1. Co6HfZrTiSi6 in Fmm2: SevenNet-0 (machine-learned potential) unit cell volume 796.4 Å³, number of formula units Z 4, volume per atom 13.27 Å³
2. La3AlC in Pm-3m, #221: DFT-HSE06 unit cell volume 142.5 Å³, number of atoms in the cell 5, volume per atom 28.49 Å³
3. LaTc3Si2 in P6/mmm: DFT-r2SCAN unit cell volume (Z = 1) 103.9 Å³
4. Ag2PdH4 in I4/mmm, #139: PET-OMAD-S (machine-learned potential) unit cell volume 139.7 Å³, number of formula units Z 2, volume per atom 9.979 Å³
5. Ga3SiO6 in R-3, #148: DFT-r2SCAN unit cell volume (hexagonal axes) 604.2 Å³, number of formula units Z 6
6. PdCrO4 in I41md, #109: DFT-r2SCAN unit cell volume (Z = 4) 239.9 Å³
7. orthorhombic bismuth manganite: DFT-r2SCAN unit cell volume (20 atoms) 237.4 Å³
8. Cs2Yb2AsP in P4mm, #99: r2SCAN+rVV10 unit cell volume 205.9 Å³, number of formula units Z 1
9. ScMgNi2Al4 in Amm2, #38: DFT-r2SCAN unit cell volume 250.2 Å³, number of formula units Z 2
10. germanium arsenide (GeAs) in C2/c, #15: DFT-r2SCAN unit cell volume 3864 Å³, number of atoms in the cell 144, volume per atom 26.83 Å³
11. 1T-VTe2 in P-3m1: DFT (LDA) unit cell volume (3 atoms) 68.53 Å³, volume per atom 22.84 Å³
12. NiRh2Ga3 in P4/mmm, #123: DFT-r2SCAN unit cell volume 78.12 Å³, number of atoms in the cell 6
13. La4Ni2ZnSn in I4/mcm: DFT-r2SCAN unit cell volume 856.0 Å³, number of formula units Z 4
14. Pt2NiSi4 in R-3m, #166: r2SCAN+rVV10 unit cell volume (hexagonal axes) 310.8 Å³, number of formula units Z 3, volume per atom 14.80 Å³
15. Fe(CH6N4S)2(SCN)2 in P-1: r2SCAN+rVV10 unit cell volume (Z = 1) 329.5 Å³
16. LuAg2Al in Fm-3m, #225: DFT-HSE06 unit cell volume (Z = 4) 307.0 Å³, volume per atom 19.19 Å³
17. Ge2Si in P3m1, #156: MACE-MPA-0 (machine-learned potential) unit cell volume (12 atoms) 269.5 Å³, volume per atom 22.46 Å³
18. Al2PAs in P3m1: GFN1-xTB (tight binding) unit cell volume (4 atoms) 85.77 Å³
19. SnPtS4 in C2/m, #12: PET-MAD-S 1.6+D3(BJ) (machine-learned potential) unit cell volume (Z = 4) 500.0 Å³
20. In4Se3S in C2/m: PET-OMAD-S+D3(BJ) (machine-learned potential) unit cell volume (32 atoms) 858.3 Å³
21. ScMo2Al in F-43m, #216: DFT-r2SCAN unit cell volume 263.8 Å³, number of formula units Z 4
22. Sc4PSb3 in Cmmm, #65: PET-OMAD-S (machine-learned potential) unit cell volume 364.2 Å³, number of atoms in the cell 16, volume per atom 22.76 Å³
23. Sc5FeTe6 in P-31m, #162: DFT-PBEsol unit cell volume 286.8 Å³, number of formula units Z 1
24. Tl2SrPuCl8 in P-1: r2SCAN+U unit cell volume (Z = 1) 415.4 Å³, volume per atom 34.62 Å³